Computed values

| crystal | space group | theory | result |
|---|---|---|---|
| ZnEuGeS4 | #70 | PBE+D3 | volume of the unit cell 4894 Å³; number of formula units Z 32 |
| Pb2SeTe | #25 | r2SCAN | volume of the unit cell 131.1 Å³; number of formula units Z 1; volume per atom 32.79 Å³ |
| Y2ZnCu2Se5 | #8 | r2SCAN | volume of the unit cell (20 atoms) 496.7 Å³ |
| Zn2Mg2TeSe3 | #42 | PBE | volume of the unit cell 857.6 Å³; number of atoms in the cell 32 |
| rock-salt SrTe | - | r²SCAN0 | volume of the unit cell 300.1 Å³; number of atoms in the cell 8; volume per atom 37.51 Å³ |
| WTa2N3 | #189 | PBEsol | volume of the unit cell (6 atoms) 66.34 Å³; volume per atom 11.06 Å³ |
| CuLi2SiP | #25 | r2SCAN | volume of the unit cell 87.55 Å³; number of formula units Z 1 |
| CdLaCuGa2 | I-4m2 | r2SCAN | volume of the unit cell (10 atoms) 204.5 Å³ |